Simulation summary

formula  symmetry  theory  result
BaLa5Ir3  P21/m  r2SCAN  unit-cell volume (Z = 2) 604.1 Å³
Zn3InGaO6  R3m  MACE-MPA-0+D3(BJ) (machine-learned potential)  unit cell volume (hexagonal axes) 398.8 Å³; number of formula units Z 3